1. tetragonal Li4Hg3Pb (No. 123): Meep, on r²SCAN+rVV10 extinction ratio of the wire-grid polariser at a wavelength of 365 nm 18.2 dB, pass-axis transmittance of the wire grid at 365 nm 73 %
2. BaCaBi (I4/mmm): Meep, on r²SCAN+rVV10 extinction ratio of the wire-grid polariser at a wavelength of 365 nm 27.8 dB, pass-axis transmittance of the wire grid at 365 nm 65 %